First-principles data

With DFT-HSE06, we obtain for CsClF2 in R-3m (remark: doubtful: it relaxed to a cell whose proportions differ from the given one's by over 8%) a cell volume V (hexagonal axes, 12 atoms) of 369.6 Å³.

Calculations on tetragonal V₂NiCu in P4₂/mmc, tetragonal with DFT-r2SCAN yield a cell volume V of 96.00 Å³, a number of atoms in the cell of 8 and a volume per atom of 12.00 Å³.

Calculations on Cu2HgSiO4 in Pmn21 with SOGGA yield a cell volume V of 187.4 Å³ and a number of atoms in the cell of 16.

Calculations on Ta2Ga3 in P4/m with PET-OMat-S (machine-learned potential) yield a cell volume V (Z = 2) of 165.0 Å³.

With r2SCAN+rVV10, we obtain for Ba5AgSi2O in I4/mcm a cell volume V of 1182 Å³ and a number of atoms in the cell of 36.

With DFT (LDA), we obtain for scheelite-type BaWO4 in I41/a a cell volume V of 378.8 Å³, a number of atoms in the cell of 24 and a volume per atom of 15.78 Å³.

With r2SCAN+rVV10, we obtain for trigonal GeBiGa₃Te₇ in P3m1, trigonal a cell volume V of 343.8 Å³, a number of atoms in the cell of 12 and a volume per atom of 28.65 Å³.

With DFT-PBEsol, we obtain for monoclinic Pb₂GeSiO₈ in C2/m, monoclinic a cell volume V of 269.7 Å³ and a number of formula units Z of 2.

Calculations on tetragonal TaPd₈ in I4/mmm, tetragonal with GFN1-xTB (tight binding) yield a cell volume V of 272.4 Å³, a number of atoms in the cell of 18 and a volume per atom of 15.13 Å³.

With SevenNet-0 (machine-learned potential), we obtain for monoclinic CdSnO₃ in C2/m, monoclinic a cell volume V (Z = 4) of 291.3 Å³.

With PET-MAD-S 1.6 (machine-learned potential), we obtain for In6PAs5 in P-4m2 a cell volume V (Z = 1) of 335.3 Å³.

With MS0, we obtain for tetragonal TaRu₄Al₃ in P4/mmm, tetragonal a cell volume V of 110.5 Å³, a number of atoms in the cell of 8 and a volume per atom of 13.81 Å³.

Calculations on trigonal PbGeAsO₆ in P312, trigonal with r2SCAN+rVV10 yield a cell volume V of 104.6 Å³ and a number of atoms in the cell of 9.

Calculations on monoclinic CoPt₂ in C2/m, monoclinic with MACE-MPA-0 (machine-learned potential) yield a cell volume V of 85.98 Å³ and a number of formula units Z of 2.

Calculations on cubic LiMgAg₆ in Fm-3m, cubic with DFT-r2SCAN yield a cell volume V of 545.0 Å³ and a number of atoms in the cell of 32.

Calculations on AlTaO4 in P-4m2 with DFT-PBE yield a cell volume V (6 atoms) of 60.56 Å³.

With DFT (LDA), we obtain for monoclinic BiSeCl in P2₁/m, monoclinic a cell volume V (6 atoms) of 169.0 Å³.

Calculations on monoclinic La₂ZnIrO₆ in P2₁/c, monoclinic with MACE-MPA-0 (machine-learned potential) yield a cell volume V (Z = 2) of 260.3 Å³ and a volume per atom of 13.01 Å³.

With PET-MAD-S 1.6 (machine-learned potential), we obtain for InAs a cell volume V of 227.3 Å³, a number of formula units Z of 4 and a volume per atom of 28.41 Å³.

With DFT-r2SCAN, we obtain for orthorhombic VZnHgGa in Pmma, orthorhombic a cell volume V (Z = 2) of 125.6 Å³.

Calculations on GaAs with DFT-PBE yield a cell volume V (Z = 4) of 189.8 Å³.

Calculations on tetragonal Bi₂O₂Se in I4/mmm, tetragonal with MACE-MPA-0 (machine-learned potential) yield a cell volume V (Z = 2) of 190.6 Å³.

Calculations on Sc2BiS in R-3m with MACE-MPA-0 (machine-learned potential) yield a cell volume V (hexagonal axes) of 263.1 Å³ and a number of formula units Z of 3.

Calculations on cubic ordered GaSb₀.₇₅As₀.₂₅ in P-43m, cubic with MACE-MPA-0 (machine-learned potential) yield a cell volume V of 226.3 Å³, a number of atoms in the cell of 8 and a volume per atom of 28.29 Å³.